DFT results

Sc2Ge2O7 (space group P-1) by r2SCAN meta-GGA -> modulus of rigidity 42 GPa, Young's modulus 106 GPa
monoclinic La₅Pd₂O₁₂ (space group C2/m) by r2SCAN meta-GGA -> C44 43.3 GPa, C55 50.9 GPa, C66 50.9 GPa, C15 16.2 GPa, C25 0.7 GPa, C35 2.3 GPa
monoclinic Al₄SiO₈ (space group C2/m), F incorporated on the O sublattice (FO), Wyckoff position 4i (0.16, 0, 0.21) by r²SCAN with HSE06 band edges -> (+/-) CTL above the VBM 5.88 eV, (+/-) CTL below the CBM 0.75 eV
α-pentatantalum trisilicide (space group I4/mcm) by r²SCAN+DMFT at 600 K with a fixed double counting, paramagnetic -> paramagnetic DMFT band gap 0.0 eV, DMFT mass enhancement 1.06, DMFT electronic specific heat coefficient per formula unit 6.1 mJ/(mol K²), maximum root-mean-square z component of the instantaneous local moment in DMFT 1.67 μ_B, largest long-lived local moment along one axis in paramagnetic DMFT 0.05 μ_B; vs expt.: band gap 0 eV (metallic, no gap)